Simulation summary

DFT-r2SCAN run on BiAuF6 (P41212) finished: energy above hull = 0.0 meV/atom, cohesive energy = 3.27 eV/atom, density = 6.68 g/cm³, formation energy with spin-orbit coupling = -1.840 eV/atom
r2SCAN+SOC run on KNaMoO2F4 (P4/nmm), n-type conduction (remark: The electrons are so heavy that they may hop rather than move in bands, which the calculation assumes) finished: highest power factor over relaxation time (300 K) = 7.0 ×10¹⁰ W/(m K² s), highest power factor over relaxation time (600 K) = 5.4 ×10¹⁰ W/(m K² s), highest power factor over relaxation time (900 K) = 4.0 ×10¹⁰ W/(m K² s)
HSE06+D3 run on PS2 (C2/m) finished: mean distance from the P site to its first shell of neighbours = 2.080 Å
DFT-r2SCAN run on BaBi2O4 (C2/m) finished: shear modulus = 12 GPa, Young's modulus = 30 GPa
DFT-r2SCAN run on AuGaS2 (R-3m), at a temperature of 300 K finished: lattice thermal conductivity = 7.5 W/(m K), isotopically pure lattice thermal conductivity = 7.6 W/(m K), lattice thermal conductivity in 100 nm grains = 4.3 W/(m K), lattice thermal diffusivity = 4.1 mm²/s, isochoric heat capacity = 1.86 MJ/(m³ K), heat capacity weighted anharmonic linewidth percent of frequency = 2.6
DFT-r2SCAN run on Mg3Si2 (C2/c) finished: states at the Fermi level per eV per atom of its element (Si 3p) = 0.24
DFT-r2SCAN run on TiB2C2 (Pnnm) finished: magnetic moment = 0.00 μB per atom
r2SCAN+rVV10 shifted to the HSE06 gap run on C5H10ErNO8 (P2_1) finished: refractive index at long wavelengths = 1.62, electronic permittivity = 2.64, refractive index at 589 nm = 1.64, birefringence at long wavelengths = 0.043, birefringence at 589 nm = 0.046, Abbe number = 58